{"formula": "Al2MgO6V", "sg": "P1, No. 1", "xc": "r2SCAN+U shifted to the HSE06 gap", "onset of direct absorption at 1 per μm [eV]": 3.15, "calculated onset above band gap [eV]": 0.06, "onset of direct absorption at 10 per μm [eV]": 4.78, "direct absorption at 589 nm [per μm]": 0.00, "efficiency of an ideal solar cell 0.5 μm thick by direct absorption [%]": 2.2}
{"formula": "Np2O(PO4)2", "sg": "Cmce", "xc": "DFT (r2SCAN)", "effective density of valence states at 300 K [per cm³]": 9.9e+20, "distance to the next valence band of its spin [eV]": 0.00, "distance to the valence top of the other spin [eV]": 1.98}
{"formula": "SrZnNi(PO4)2", "sg": "P-1", "case": "at 600 K", "xc": "r2SCAN+U", "lattice thermal conductivity within one 100 nm grain (a) [W/(m K)]": 1.6, "lattice thermal conductivity within one 100 nm grain (b) [W/(m K)]": 1.3, "lattice thermal conductivity within one 100 nm grain (c) [W/(m K)]": 1.3}
{"formula": "La5OSeSn2", "sg": "P4/mmm, No. 123", "xc": "r2SCAN+rVV10", "energy of formation [eV/atom]": -1.63}
{"formula": "CaCuF6Rb", "sg": "Imma, No. 74", "xc": "DFT (r2SCAN)", "calculated least direct gap [eV]": 1.50}
{"formula": "Cr4GdO16Rb5", "sg": "P2/m, No. 10", "xc": "r2SCAN shifted to the HSE06 gap", "onset of direct absorption at 1 per μm [eV]": 4.03, "calculated onset above band gap [eV]": 0.16, "onset of direct absorption at 10 per μm [eV]": 4.57, "direct absorption at 589 nm [per μm]": 0.00, "efficiency of an ideal solar cell 0.5 μm thick by direct absorption [%]": 0.0}
{"formula": "Cu2CdSnSe3S", "sg": "Cm", "case": "electrons", "xc": "r2SCAN + spin-orbit coupling", "remark": "The undoped crystal's own electrons and holes change the coefficient by 10 μV/K or more up to 10¹⁸ per cm³ at 300 K, up to 10¹⁹ at 600 K and up to 10¹⁹ at 900 K, and the second set's often at heavier doping and lower temperature too. Those values hang on the gap, and on giving electrons and holes the same relaxation time. r2SCAN usually makes a gap too narrow. HSE06 gives these bands a gap of 0.71 eV", "highest power factor over relaxation time (300 K) [×10¹⁰ W/(m K² s)]": 0.76, "highest power factor over relaxation time (600 K) [×10¹⁰ W/(m K² s)]": 4.5, "highest power factor over relaxation time (900 K) [×10¹⁰ W/(m K² s)]": 11}
{"formula": "Cu7Sr2", "sg": "R-3m, No. 166", "xc": "DFT (r2SCAN)", "interband ε2 (3 eV)": 7.4, "interband ε2 (5 eV)": 4.9}
{"formula": "HgLaRbS3", "sg": "Cmcm, No. 63", "xc": "r2SCAN+rVV10", "electron density of states mass [m_e]": 0.35, "effective density of conduction states at 300 K [per cm³]": 5.3e+18, "distance to the next conduction band [eV]": 0.78, "hole mass [m_e]": 1.8, "hole density of states mass [m_e]": 2.7, "effective density of valence states at 300 K [per cm³]": 1.1e+20}
{"formula": "Mg3STe2", "sg": "P-3m1, No. 164", "case": "+1% biaxial strain in the (10-10) plane", "xc": "LDA+SOC", "volume [Å³/atom]": 22.6}
{"formula": "MoSe4W", "sg": "P-6m2, No. 187", "xc": "r2SCAN+rVV10", "electrons per atom (filled shells, W 5d)": 5.0, "band centre from the valence band top (filled shells, W 5d) [eV]": -3.16, "electrons per atom (filled shells, Mo 4d)": 5.2, "band centre from the valence band top (filled shells, Mo 4d) [eV]": -3.06, "electrons per atom (filled shells, Se 4p)": 4.2, "band centre from the valence band top (filled shells, Se 4p) [eV]": -3.65}
{"formula": "Ag2LaSr2", "sg": "P4/mbm, No. 127", "xc": "DFT (r2SCAN)", "interband ε2 (3 eV)": 5.5, "interband ε2 (5 eV)": 3.2}
{"formula": "Bi4Ni(100) slab", "sg": "P4/nbm, No. 125", "case": "9.7 Å film", "xc": "DFT (LDA)", "remark": "doubtful: it includes the strain energy of another functional's geometry", "surface energy [J/m2]": 0.64}
{"formula": "CrF4In", "sg": "C2/c, No. 15", "xc": "r2SCAN+U", "mean on site force constant (In) [N/m]": 39, "mean on site force constant (Cr) [N/m]": 420, "mean on site force constant (F) [N/m]": 120}
{"formula": "SrS2(112) (I4/mcm)/LaSeF(10-12) (P6_3/mmc)", "xc": "r2SCAN+rVV10", "work of separation [J/m²]": 1.24, "shortest distance across [Å]": 2.68, "interface dipole [eV]": 0.53}
{"formula": "AuBr4Hg", "sg": "C2/c, No. 15", "xc": "hybrid DFT (HSE06)", "calculated least direct gap [eV]": 1.45}
{"formula": "Br3ClV", "sg": "Pmn2_1, No. 31", "case": "at 2 GPa", "xc": "r2SCAN+D3(BJ)", "remark": "doubtful: the run may have ended in a false, metastable or unconverged electronic or spin state", "calculated band gap [eV]": 0.00}
{"formula": "Ga2PSb", "sg": "I-42d, No. 122", "case": "temperature: 300", "xc": "Boltzmann equation in PET-MAD, on a structure that the potential relaxed and DFT didn't", "mean lattice thermal conductivity at 300 K by the Boltzmann equation in a learned potential [W/(m K)]": 26.17, "lattice thermal conductivity in its best direction at 300 K by the Boltzmann equation in a learned potential [W/(m K)]": 27.44, "lattice thermal conductivity in its worst direction at 300 K by the Boltzmann equation in a learned potential [W/(m K)]": 23.63, "ratio of the best direction's lattice thermal conductivity to the worst's at 300 K by the Boltzmann equation in a learned potential": 1.16, "mean lattice thermal conductivity with one isotope of each element at 300 K by the Boltzmann equation in a learned potential [W/(m K)]": 27.11, "mean width of the phonons, as a share of their frequency, at 300 K by the Boltzmann equation in a learned potential [%]": 0.58}
{"formula": "S2Sc2Te", "sg": "Immm, No. 71", "case": "at 300 K", "xc": "r2SCAN+rVV10", "cubic forces at classical thermal displacements percent of harmonic": 18, "four phonon percent of heat carrying phonons scattering": 19, "tunnelling percent of conductivity": 2}
{"formula": "Bi6O8S(01-12) slab", "sg": "R-3, No. 148", "case": "BiO-terminated, with O beneath", "xc": "DFT (r2SCAN)", "tensile surface stress averaged over directions [N/m]": 0.3}
{"formula": "NdRh3C", "sg": "Pm-3m", "xc": "r2SCAN + spin-orbit coupling", "remark": "The undoped crystal's own electrons and holes change the coefficient by 10 μV/K or more up to 10²¹ per cm³ at 300 K, up to 10²¹ at 600 K and up to 10²¹ at 900 K, and the second set's often at heavier doping and lower temperature too. Those values, of which some even have their sign reversed, hang on the overlap, and on giving electrons and holes the same relaxation time. r2SCAN can close a real gap. In the DFT code and without spin-orbit coupling, HSE06 gives these bands no gap", "undoped conductivity over relaxation time (300 K) [×10¹⁸ per Ω m s]": 140, "undoped conductivity over relaxation time (600 K) [×10¹⁸ per Ω m s]": 140, "undoped conductivity over relaxation time (900 K) [×10¹⁸ per Ω m s]": 140}
{"formula": "Cs2I6O18Ti", "sg": "R-3, No. 148", "xc": "DFT (r2SCAN)", "field gradient Vzz (Cs) [×10²¹ V/m²]": 4.23, "field gradient's asymmetry (Cs)": 0.00, "quadrupole coupling size (Cs) [MHz]": 0.351, "highest NQR line (Cs) [MHz]": 0.075, "field gradient Vzz (Ti) [×10²¹ V/m²]": 0.008, "field gradient's asymmetry (Ti)": 0.00}
{"formula": "CaMo2O4", "sg": "Fd-3m", "case": "at 300 K", "xc": "r2SCAN+U", "cubic forces at classical thermal displacements percent of harmonic": 18, "four phonon percent of heat carrying phonons scattering": 13, "tunnelling percent of conductivity": 4}
{"formula": "PtTe5", "sg": "Cmmm", "xc": "DFT (PBEsol)", "energy of formation [eV/atom]": -0.15}
{"formula": "Fe(C4H4N8)(SCN)2·2H2O", "sg": "P-1", "xc": "r2SCAN+rVV10", "highest phonon frequency [cm-1]": 3414, "highest longitudinal phonon frequency at gamma [cm-1]": 3414, "mean phonon frequency [cm-1]": 943, "Debye temperature of the mean phonon frequency [K]": 1809, "widest phonon gap [cm-1]": 1071, "zero point energy [meV/atom]": 175.4}
{"formula": "Sr3SiO", "sg": "Pnma", "xc": "r2SCAN+rVV10", "mean on site force constant (Sr) [N/m]": 82, "mean on site force constant (Si) [N/m]": 60, "mean on site force constant (O) [N/m]": 93}
{"formula": "BaNi2S6Sr", "sg": "P-6m2, No. 187", "case": "1 + 1 superlattice", "xc": "PET-OMat-S (machine-learned potential)", "volume [Å³/atom]": 21.2}
{"formula": "AuPd8Ti2", "sg": "C2/m, No. 12", "xc": "DFT (r2SCAN)", "electrons per atom (filled shells, Ti 3d)": 2.6, "band centre from the Fermi level (filled shells, Ti 3d) [eV]": -2.77, "electrons per atom (filled shells, Pd 4d)": 9.3, "band centre from the Fermi level (filled shells, Pd 4d) [eV]": -3.10, "electrons per atom (filled shells, Au 5d)": 9.7, "band centre from the Fermi level (filled shells, Au 5d) [eV]": -4.28}
{"formula": "epsilon-cobalt monosilicide", "xc": "DFT (r2SCAN)", "volume [Å³/atom]": 10.5}
{"formula": "Al5As2P2Sb", "sg": "R3m, No. 160", "case": "at 1.5 GPa", "xc": "MACE-MPA-0 (machine-learned potential)", "lowest optical phonon at the zone centre (negative if imaginary) [cm⁻¹]": 47.03}
{"formula": "stannous sulfate", "sg": "P-1, No. 2", "xc": "r2SCAN+rVV10", "nearest neighbours (S–O) [Å]": 1.47, "nearest neighbours (Sn–O) [Å]": 2.17}
{"formula": "Cl6CsNp2", "sg": "C2/m, No. 12", "xc": "r2SCAN+rVV10 shifted to the HSE06 gap", "calculated onset above band gap [eV]": 0.12, "onset of direct absorption at 10 per μm [eV]": 1.89, "direct absorption at 589 nm [per μm]": 1.8, "efficiency of an ideal solar cell 0.5 μm thick by direct absorption [%]": 24.5}